r²SCAN run on La4Hf3O12 in R-3 finished: total magnetic moment per atom = 0.00 μB per atom
PBEsol run on zinc-blende GaSb in F-43m, -1.2% biaxial strain in the (001) plane finished: G_Hill = 31.13 GPa, isotropic Young's modulus in the Voigt–Reuss–Hill (VRH) scheme = 78.62 GPa, strain energy = 2.329 meV atom⁻¹, mean in-plane stress σ∥ (positive = tensile) = -1.045 GPa, Poisson's ratio (Hill) = 0.263, speed of sound (longitudinal, polycrystalline) = 4.137 km s⁻¹; vs expt.: unstrained GaSb (F-43m): longitudinal speed of sound = 4.3 km/s; unstrained GaSb (zincblende, F-43m): shear modulus = 35.4 GPa (isotropic polycrystal average), Young's modulus = 88 GPa (isotropic polycrystal average), Poisson's ratio = 0.31
r²SCAN run on LaIrAgGe2 in P4/nmm finished: mass per unit volume = 9.69 g/cm3, ΔE vs. competing phases = 9 meV atom⁻¹, atomisation energy per atom = 5.04 eV/atom, density of states at the Fermi energy = 0.47 per eV per atom
PBE+D3(BJ) run on 3R-MoS2 in R3m, sheet, 3 layers finished: energy of cleavage = 0.55 J/m2